Simulation summary

r2SCAN+rVV10 predicts that KAuSe (#51) has a unit-cell volume of 184.9 Å³ and a number of atoms in the cell of 6.